formula; symmetry; theory; theoretical electronic band gap [eV]
Mo3Se2S4; Cmcm, no. 63; HSE06; 1.60